DFT results

Within DFT-r2SCAN, La2Pt2Sb [P4/mbm] is found to have a bulk modulus of 92 GPa.

Sn0.06Se0.94 glass was studied in r²SCAN+rVV10 (remark: a learned potential made the glass), where its density equals 4.336 g/cm³, its Young's modulus equals 12.001 GPa, its mean coordination equals 2.133, its mean bond length equals 2.408 Å and its formation energy equals 0.027 eV/atom.

Within DFT-r2SCAN, Ba4Al6O12Te [I-43m] is found to have a volume of 19.3 Å³/atom.

Within r²SCAN+rVV10, Rb6AuCl4 [Cmcm] is found to have a nearest neighbours (Rb–Cl) of 3.24 Å and a nearest neighbours (Rb–Au) of 3.45 Å.

VAlAsO [P4/nmm] was studied in DFT-r2SCAN, where its energy of formation equals -1.16 eV/atom.

Within r²SCAN+rVV10, ordered BaSe0.75S0.25 [Cmmm] is found to have an energy above hull of 5 meV/atom, a cohesive energy of 4.91 eV/atom and a density of 4.82 g/cm³.

Within r²SCAN+rVV10, CSb3 [Pmma] is found to have a net moment of 0.00 μB/atom.

NbCr2C2 [P-3m1] (double counting: fixed, bands: pbesol, kelvin: 600) was studied in PBEsol+DMFT at 600 K with a fixed double counting, where its magnetic ions' share of the states at the poorer edge of the gap by DMFT, taken as 0 if there is no gap or a wide band sets it equals 0.00 %.

F on O's site next to Zr on Hf's site in monoclinic HfO2 [P21/c] was studied in DFT-HSE06, where its net spin moment (charge +1) equals 0 μB, its net spin moment (charge 0) equals 1 μB and its net spin moment (charge -1) equals 0 μB.

Within DFT-r2SCAN, LiRu2Ga3 [Cmmm] is found to have a states at the Fermi level of 0.32 per eV per atom.

TiAlN2(001) [rock salt (100)]/ferroelectric orthorhombic ZrO2(110) was studied in r²SCAN+rVV10, where its shortest distance across equals 1.89 Å and its interface dipole equals -0.97 eV.

Lu3Y13O24 [C2] was studied in DFT-r2SCAN (remark: signs depend on the cell's orientation), where its piezoelectric stress coefficient (e14) equals 0.01 C/m², its piezoelectric stress coefficient (e16) equals -0.01 C/m², its piezoelectric stress coefficient (e21) equals 0.01 C/m², its piezoelectric stress coefficient (e22) equals 0.01 C/m², its piezoelectric stress coefficient (e23) equals 0.03 C/m² and its piezoelectric stress coefficient (e25) equals 0.00 C/m².